Simulation summary

GeAsTe3 (P21/m, #11)
functional: r2SCAN+rVV10
avg. Bader vol. (Ge): 18.4 Å³
avg. Bader vol. (As): 20.1 Å³
avg. Bader vol. (Te): 34.9 Å³

La2ScPt3Ga4 (P-4m2, #115)
functional: r²SCAN
unscreened plasma energy of the conduction electrons: 3.97 eV
smallest eigenvalue of the unscreened plasma frequency tensor: 2.05 eV
lowest plasmon energy: 13.71 eV
plasmonic quality factor −ε1/ε2 at 633 nm: 0.30
solar absorptance αs (opaque): 41 %
light transmittance τv of a 10 nm layer: 30 %

CdZn2S2Se (Cm), neutral O interstitial, 36-atom cell
functional: HSE
calculated widest band gap in the vicinity of the Fermi level: 2.444 eV
calculated occupied-unoccupied gap: 2.444 eV

ZnBe2Se3 (Cc, #9)
functional: r²SCAN
total magnetic moment per atom: 0.0 μB/atom